PBEsol predicts that AgVF6 [C2/m, No. 12] (remark: doubtful) has a hole effective mass m_h* harmonically averaged over directions of 1.582 m₀.